First-principles data

[r2SCAN] SmZn12 (I4/mmm): energy above hull (E_hull) = 8 meV atom⁻¹, density of states at the Fermi energy = 0.18 per eV per atom, Sommerfeld constant without mass enhancement = 5.6 mJ/(mol K²), theoretical density = 7.83 g/cm^3
[r²SCAN+rVV10] GeTeSe (Immm): constant-volume heat capacity at 50 K = 33.3 J/(mol K), constant-volume heat capacity at 100 K = 54.3 J/(mol K), constant-volume heat capacity at 200 K = 68.1 J/(mol K), constant-volume heat capacity at 298 K = 71.4 J/(mol K), constant-volume heat capacity at 600 K = 74.1 J/(mol K), constant-volume heat capacity at 1000 K = 74.4 J/(mol K)
[r²SCAN+rVV10] La4SbSe3 (I4/mmm, no. 139): energy above hull (E_hull) = 16 meV atom⁻¹, crystal binding energy relative to isolated atoms = 5.55 eV atom⁻¹, density of states at the Fermi energy = 0.53 per eV per atom, Sommerfeld constant without mass enhancement = 9.92 mJ/(mol K²), theoretical density = 6.35 g/cm^3, formation energy E_f calculated with spin–orbit coupling (SOC) = -2.075 eV atom⁻¹
[r2SCAN] PdAu6Zn (I4/mmm, no. 139): energy above hull (E_hull) = 24 meV atom⁻¹, crystal binding energy relative to isolated atoms = 3.40 eV atom⁻¹, density of states at the Fermi energy = 0.31 per eV per atom, Sommerfeld constant without mass enhancement = 5.92 mJ/(mol K²), theoretical density = 16.77 g/cm^3, formation energy E_f calculated with spin–orbit coupling (SOC) = -0.136 eV atom⁻¹
[PBEsol+DMFT] Ti3Pd4In2 (P-3m1): electronic specific-heat coefficient γ = 26.919 mJ/(mol K²)
[r2SCAN] Ag6MnSe4 (I-42m, no. 121): energy above hull (E_hull) = 51 meV atom⁻¹, crystal binding energy relative to isolated atoms = 3.01 eV atom⁻¹, density of states at the Fermi energy = 0.015 per eV per atom, Sommerfeld constant without mass enhancement = 0.4 mJ/(mol K²), theoretical density = 7.27 g/cm^3
[r2SCAN] MgNb2B6 (P6/mmm, no. 191): minimum optical phonon frequency ω_min at the Γ point (imaginary modes negative) = 237.9 cm⁻¹, isotropically averaged linear thermal expansion coefficient (TEC) at 300 K = 5.716 10⁻⁶/K, Grüneisen parameter at 300 K = 1.522, C_p at 300 K = 141.12 J/(mol K), 298.15 K entropy = 102.78 J/(mol K)
[r2SCAN] BaNi2Ge (Pmmn, no. 59): phonon entropy at 50 K = 20.8 J/(mol K), phonon entropy at 100 K = 57.2 J/(mol K), phonon entropy at 200 K = 113.2 J/(mol K), phonon entropy at 298 K = 150.0 J/(mol K), phonon entropy at 600 K = 218.0 J/(mol K), phonon entropy at 1000 K = 268.4 J/(mol K)
[r2SCAN] Ca2Pt3CuAl4 (P-4m2, no. 115): energy above hull (E_hull) = 16 meV atom⁻¹, crystal binding energy relative to isolated atoms = 4.87 eV atom⁻¹, density of states at the Fermi energy = 0.45 per eV per atom, Sommerfeld constant without mass enhancement = 10.7 mJ/(mol K²), theoretical density = 7.51 g/cm^3, formation energy E_f calculated with spin–orbit coupling (SOC) = -0.907 eV atom⁻¹
[r2SCAN] Zr3Si2 (P4/mbm, no. 127): energy above hull (E_hull) = 0.0 meV atom⁻¹, crystal binding energy relative to isolated atoms = 6.21 eV atom⁻¹, density of states at the Fermi energy = 0.76 per eV per atom, Sommerfeld constant without mass enhancement = 9.00 mJ/(mol K²), theoretical density = 5.85 g/cm^3 [experiment: density = 5.88 g/cm³ (U3Si2 type)]
[r²SCAN+rVV10] LaSn2Sb (P4/mmm, no. 123): energy above hull (E_hull) = 118 meV atom⁻¹, crystal binding energy relative to isolated atoms = 4.13 eV atom⁻¹, density of states at the Fermi energy = 0.59 per eV per atom, Sommerfeld constant without mass enhancement = 5.60 mJ/(mol K²), theoretical density = 7.51 g/cm^3, formation energy E_f calculated with spin–orbit coupling (SOC) = -0.643 eV atom⁻¹
[r²SCAN+rVV10] Sr2GaAlSe5 (Cmc21, no. 36): constant-volume heat capacity at 50 K = 82.8 J/(mol K), constant-volume heat capacity at 100 K = 154.8 J/(mol K), constant-volume heat capacity at 200 K = 200.7 J/(mol K), constant-volume heat capacity at 298 K = 213.3 J/(mol K), constant-volume heat capacity at 600 K = 221.4 J/(mol K), constant-volume heat capacity at 1000 K = 223.2 J/(mol K)